Computed values

With HSE06+D3(BJ), we obtain for ordered HgBr1.5I0.5 in Pmm2 a unit-cell volume of 201.7 Å³ and a number of atoms in the cell of 6. Calculations on Ga5N3As2 in C2 with hybrid DFT (HSE06) yield a unit-cell volume (Z = 2) of 302.6 Å³. Calculations on WPtAu in I4mm with vdW-DF3-opt1 yield a unit-cell volume of 95.49 Å³, a number of atoms in the cell of 6 and a volume per atom of 15.91 Å³. With DFT-PBEsol, we obtain for Bi2O3 in Pbcn a unit-cell volume (20 atoms) of 344.3 Å³. Calculations on ThSn2N in P4/nmm with DFT (r2SCAN) yield a unit-cell volume (Z = 2) of 190.6 Å³. With DFT (r2SCAN), we obtain for AgNb4O9(AsO4) in Cmcm a unit-cell volume of 1098 Å³ and a number of formula units Z of 4. Calculations on chlorargyrite (AgCl) with DFT (r2SCAN) yield a unit-cell volume of 170.2 Å³, a number of atoms in the cell of 8 and a volume per atom of 21.27 Å³. Calculations on AgLiNb2O6 in R3 with MACE-MPA-0+D3(BJ) (machine-learned potential) yield a unit-cell volume (hexagonal axes, 30 atoms) of 353.5 Å³.